| compound | space group | functional | result |
|---|---|---|---|
| monoclinic Ti4SiSn | C2/m | r2SCAN | calculated energy band gap 0.00 eV |
| tetragonal AgLa4 | I4/m | r2SCAN | ω_p 2.96 eV; rms electron group velocity at E_F 3.17 ×10⁵ m/s; resistivity–mean free path product (ρλ) 19.4 ×10⁻¹⁶ Ω m²; minimum plasma frequency 2.89 eV; maximum Drude plasma frequency 3.09 eV; ρ × λ (best axis) 17.2 ×10⁻¹⁶ Ω m² |